DFT results

## orthorhombic Sr3Pt3Zn in Cmcm
r2SCAN meta-GGA results
product of resistivity and electron mean free path along the least favourable axis: 30.8 ×10⁻¹⁶ Ω m²

## beta-Ga2O3 in C2/m, C–Cl complex (C_O–Cl_O)
PBE0 results
remark: C_O–Cl_O(+5) may not be converged; the host may rearrange around C_O–Cl_O(+5)
metastable charge-state transition level (4+/5+) referenced to the VBM: 2.39 eV

## trigonal Pb3Mn2PaO9 in P-3m1
r2SCAN+U results
absolute value of the spin moment μ_S at the Mn site (SOC included): 3.05 μB
net spin moment μ_S from a spin-orbit calculation: 7.00 μB per formula unit

## trigonal V2TiSiC4 in P3m1
DFT (PBEsol) results
remark: without LO-TO splitting
highest Γ-point phonon frequency: 750 cm^-1

## WFe in Cmmm
DFT (PBEsol) results
minimum optical phonon frequency ω_min at the Γ point (imaginary modes negative): 74.37 cm^-1

## C17H16ClNO2 in P-1
r2SCAN+rVV10 results
atomic volume: 9.6 Å³ per atom

## rhombohedral Ga2Al5 in R-3m
r2SCAN meta-GGA results
product of resistivity and electron mean free path along the least favourable axis: 5.40 ×10⁻¹⁶ Ω m²

## hexagonal BaTaS3 in P63/mmc
r2SCAN meta-GGA results
absolute value of eQV_zz/h at the tantalum nucleus: 2371 MHz
highest nuclear quadrupole resonance frequency of tantalum: 508 MHz
V_zz at the S nucleus: 0.91 ×10²¹ V/m²
η_Q(S): 0.60
absolute value of eQV_zz/h at the sulfur nucleus: 1.52 MHz
highest nuclear quadrupole resonance frequency of sulfur: 0.806 MHz

## rhombohedral InMgSb in R3m, -3.6% (0001) biaxial strain
PET-OMat-S (machine-learned potential) results
atomic volume: 27.7 Å³ per atom

## Li5MnN4 in Pmmn
r2SCAN meta-GGA results
density of states effective mass for electrons: 1.8 mₑ
CB effective density of states at 300 K: 6.1e+19 cm^-3
energy distance from the lowest conduction band to the next: 0.11 eV
effective mass of a hole (m*_h): 1.5 mₑ
density-of-states mass m_d* for holes: 1.5 mₑ
valence band effective density of states N_v at 300 K: 4.5e+19 cm^-3

## Mg5Au4Al4 in I4/m
r2SCAN meta-GGA results
C11: 121 GPa
C12: 61.5 GPa
C13: 65.8 GPa
C33: 127 GPa
C44: 39.4 GPa
C66: 24.7 GPa

## tetragonal YRu4Sn6 in I-42m
r2SCAN meta-GGA results
largest phonon frequency in the Brillouin zone: 274 cm^-1
phonon band centre: 146 cm^-1
Debye temperature from the mean phonon frequency: 280 K
largest gap in the phonon spectrum: 0 cm^-1
E_ZPE: 27.1 meV per atom
specific heat capacity at constant volume c_V (T = 298 K): 0.217 J g⁻¹ K⁻¹